Simulation summary

r²SCAN run on VAg3Au in Cmcm (remark: not the ground state; doubtful) finished: unit cell volume (Z = 4) = 329.9 Å³, volume per atom = 16.50 Å³
r²SCAN+rVV10 run on monoclinic YRuVO₆ in Pc finished: unit-cell volume (72 atoms) = 871.2 Å³
PET-OMat-S (machine-learned potential) run on Rh2Ni in P-3m1 finished: cell volume (Z = 1) = 39.37 Å³
HSE run on rhombohedral Ba₄Lu₂Ti₂O₁₁ in R3̄m finished: unit cell volume (hexagonal axes, 57 atoms) = 929.7 Å³, volume per atom = 16.31 Å³
r²SCAN run on RuCoZn6 in Pmm2 finished: volume of the unit cell (Z = 1) = 103.9 Å³, volume per atom = 12.99 Å³
HSE run on monoclinic ordered BaAgCuSe₁.₅S₀.₅ in Cm finished: unit cell volume (20 atoms) = 481.1 Å³
SevenNet-0 (machine-learned potential) run on Au3NbSe2Te2 in Cmm2 finished: cell volume (16 atoms) = 499.4 Å³
GGA-PBEsol run on orthorhombic MoRu₅ in Cmmm finished: conventional cell volume (12 atoms) = 164.0 Å³
GGA-PBEsol run on cubic Co₂₄Pt₅ in I4̄3m finished: unit cell volume (58 atoms) = 656.6 Å³
GGA-PBE run on Sc4PO4Cl in C2/m finished: unit cell volume = 331.0 Å³, number of formula units Z = 2
GGA-PBEsol run on TcIr3PtBe3 in P4mm finished: unit cell volume (8 atoms) = 92.80 Å³, volume per atom = 11.60 Å³
HSE06+D3 run on ThSn2S4 in P2/c finished: unit-cell volume (Z = 2) = 349.7 Å³
r²SCAN+rVV10 run on rhombohedral KZrTe₂ in R3m finished: conventional cell volume (hexagonal axes) = 369.6 Å³, number of atoms in the cell = 12
HSEsol run on zinc-blende magnesium telluride finished: unit cell volume (8 atoms) = 265.2 Å³
PET-OMat-S (machine-learned potential) run on orthorhombic Mn₂MoWPt₂Ni₂ in Fmmm finished: unit cell volume = 428.1 Å³, number of formula units Z = 4, volume per atom = 13.38 Å³
PBEsol0 run on In2Ga2AsP3 in Pmm2 finished: volume of the conventional unit cell (8 atoms) = 183.3 Å³, volume per atom = 22.91 Å³